Calculated properties

At the r2SCAN level, a (100) slab of A-site-ordered perovskite YCu3Mn4O12 (top layer 2 O, then 2 O and 4 Mn) shows a work function of 5.88 eV.